With DFT (r2SCAN), we obtain for kyanite (Al2SiO5) (at T = 300 K) a median phonon mean free path for heat conduction of 86 nm, a median group velocity of heat-carrying phonons of 5.9 km/s and a median relaxation time of heat-carrying phonons of 14 ps.

Calculations on Pu(SO4)(TeO3) in P21/c with r²SCAN+rVV10 yield an energy above the ground-state hull of 0.0 meV per atom, a cohesive energy of the solid of 4.97 eV atom⁻¹, a mass density of 6.59 g/cm^3 and an E_form (SOC) of -2.055 eV atom⁻¹.

With DFT (r2SCAN), we obtain for GaAl3O6 (gallium aluminum oxide) in R3, rhombohedral a V/N of 8.8 Å³ per atom.

With DFT (r2SCAN), we obtain for Y3Rh4As4 (yttrium rhodium arsenide) in Immm, orthorhombic a normalized first moment of the occupied As 4p projected density of states about EF of -4.20 eV.

Calculations on intermetallic Co5Ga3 in Cmmm, orthorhombic with DFT (r2SCAN) yield a Co 3d contribution to N(EF) in states per eV per Co atom of 0.28, a Ga 4s contribution to N(EF) in states per eV per Ga atom of 0.027 and a Ga 4p contribution to N(EF) in states per eV per Ga atom of 0.16.

Calculations on Hf2TiC3 in I4/mmm (on the lattice of Hf2ZrC3) with DFT (r2SCAN) yield an intrinsic resistivity at 300 K of 34.8 μΩ cm.

With DFT (r2SCAN), we obtain for intermetallic NiCu2Al3 (11-20) in P-3m1, trigonal (non-spin-polarized) a work function φ of 4.71 eV.

With DFT (r2SCAN), we obtain for intermetallic Zr4Pt2In5 in P2/m, monoclinic a bulk modulus B0 of 99 GPa.

With DFT (r2SCAN), we obtain for BiPO4 in P21/m (at 300 K) an intragranular κ_lat along the a axis (grain size 100 nm) of 2.3 W m-1 K-1, a κL ∥ b (within one 100 nm grain) of 2.1 W m-1 K-1 and a lattice thermal conductivity along the c axis within a single 100 nm grain of 3.0 W m-1 K-1.

With DFT (r2SCAN), we obtain for ScTi4N5 in C2/m a V/N of 10.0 Å³ per atom.

Calculations on intermetallic VZn2Al8 in C2/m, monoclinic with DFT (r2SCAN) yield a V 3d contribution to N(EF) in states per eV per V atom of 1.06, a Zn 3d contribution to N(EF) in states per eV per Zn atom of 0.015 and an Al 3p contribution to N(EF) in states per eV per Al atom of 0.23.

With r²SCAN+D3(BJ), we obtain for ScV3B8 in P6/mmm a formation enthalpy of -0.86 eV atom⁻¹.